Calculated properties

* tetragonal BaPdAgSb2 [I-4m2, tetragonal]: r2SCAN+rVV10 DOS(EF) 0.28 per eV per atom